Calculated properties

rhombohedral ZnPd6Ba2B (R-3m) | r2SCAN | mean Bader charge (Ba) 1.25 e | mean Bader charge (Pd) -0.46 e | mean Bader charge (Zn) 0.12 e | mean Bader charge (B) 0.15 e
hexagonal InRhPr (P-62m) | r2SCAN | states at the Fermi level 0.73 per eV per atom